Calculated properties

Within PET-OMAD-S (machine-learned potential), monoclinic S2 Sb1 Sc1 (C2/c, monoclinic) is found to have a volume of the conventional unit cell (Z = 4) of 367.0 Å³.